formula & space group & method & remark & magnetic moment [μB/formula unit] \\
\hline
Rb2NaMoOF5 & Fmm2 & r2SCAN+U & - & 0.00 \\
AgTeO3 & P21/m & r²SCAN & - & 0.00 \\
IrSr$_{2}$O$_{5}$ & Pnma & r2SCAN+rVV10 & - & 0.00 \\
kagome-staircase nickel orthovanadate & - & r2SCAN+U & the magnetic order is undecided & 2.00 \\
AlFeCa$_{2}$AsO$_{3}$ & P4/nmm & r²SCAN & - & 0.00 \\